Calculated properties

compound; symmetry; system; functional; result
CuFeSe2(110); P-42m; top layer a half layer of FeSe, then CuSe, from the bulk band edges; HSE06; VBM depth below vacuum 5.96 eV
MgHf2Ni4Al; P-3m1; -; MACE-MPA-0 (machine-learned potential); enthalpy of formation -0.50 eV atom⁻¹
Ca2Se4Si; Pnma; calcium-site vacancy, on the 4c site with fractional coordinates (0.23, 0.25, 0.48); r2SCAN+rVV10 with HSE06 band edges; "(−/2−) level relative to the valence band maximum 1.49 eV; (−/2−) level's depth below the conduction band minimum 1.96 eV"
CrInO2; R-3m; (11-20)-plane biaxial strain: +1%; HSE06; magnetic moment 0.75 μB per atom